Compound, Symmetry, Functional, Result
Li2ZrI6, R-3, DFT-LDA, unit-cell volume (hexagonal axes) 836.1 Å³; number of atoms in the cell 27
tetragonal BaAuLiGe2 (barium gold lithium germanide), I-4m2, DFT (PBEsol), unit-cell volume (10 atoms) 216.4 Å³
TcGa31Sn8Sb16Te7I, Cm, r2SCAN+rVV10, unit-cell volume 3712 Å³; number of formula units Z 2
monoclinic Cu2GeSeS2, Cc, r2SCAN+D3(BJ)-ATM, unit-cell volume 457.0 Å³; number of formula units Z 4
tetragonal ordered CuGa0.5Al0.5Te2, I-4, DFT (PBE), unit-cell volume 462.9 Å³; number of atoms in the cell 16
monoclinic zirconium oxide, -, DFT (PBEsol), unit-cell volume 139.8 Å³; number of atoms in the cell 12
ZnP5S3, P-1, r2SCAN+rVV10, unit-cell volume (72 atoms) 1480 Å³; volume per atom 20.55 Å³
KMnTe2, I-4m2, DFT (r2SCAN), unit-cell volume (8 atoms) 269.3 Å³
kesterite Cu2ZnGeS4, I-4, DFT (r2SCAN), unit-cell volume 296.5 Å³; number of formula units Z 2
orthorhombic HgCdSeTe, Pmm2, Stillinger-Weber (force field), unit-cell volume 123.1 Å³; number of formula units Z 1; volume per atom 30.78 Å³
rhombohedral TaAl5 intermetallic, R32, DFT (r2SCAN), "unit-cell volume (hexagonal axes, 18 atoms) 287.1 Å³; volume per atom 15.95 Å³"
orthorhombic Ag5Fe3In2S10 (silver iron indium sulfide), Pmm2, DFT (r2SCAN), unit-cell volume 444.8 Å³; number of atoms in the cell 20
orthorhombic Ba2YGaTe5 (barium yttrium gallium telluride), Cmc21, LAK, unit-cell volume 1378 Å³; number of formula units Z 4
tetragonal In5PAs4, I-4m2, SevenNet-l3i5+D3(BJ) (machine-learned potential), unit-cell volume 559.9 Å³; number of formula units Z 2
HgO, P3121, MACE-MPA-0 (machine-learned potential), unit-cell volume (Z = 3) 108.4 Å³
tetragonal Hf2ZrSiO8, P-4m2, MACE-MPA-0 (machine-learned potential), unit-cell volume 131.8 Å³; number of atoms in the cell 12; volume per atom 10.98 Å³
TaMo, Cmmm, PET-OMat-S (machine-learned potential), unit-cell volume 67.65 Å³; number of formula units Z 2
monoclinic CuInW2O8 (copper indium tungsten oxide), C2/c, PET-MAD-S 1.6 (machine-learned potential), unit-cell volume (48 atoms) 558.6 Å³
tetragonal V8Ga2PbSi (vanadium gallium lead silicide), I4/mmm, PET-OMAD-S (machine-learned potential), unit-cell volume (Z = 2) 336.2 Å³
rhombohedral Sr7LaHf2V6O24, R-3m, DFT (PBEsol), unit-cell volume (hexagonal axes) 1418 Å³; number of formula units Z 3
monoclinic CaCdH2O2F2, Pm, rMS-RPBEl, unit-cell volume 101.4 Å³; number of formula units Z 1; volume per atom 12.67 Å³
orthorhombic SrBiO2I, Cmcm, DFT (PBE), unit-cell volume 480.6 Å³; number of atoms in the cell 20
hexagonal RbMo3S3 (rubidium molybdenum sulfide), P63/m, r2SCAN+rVV10, unit-cell volume (Z = 2) 305.5 Å³
α-samarium, -, r2SCAN+D4, unit-cell volume (hexagonal axes) 307.2 Å³; number of atoms in the cell 9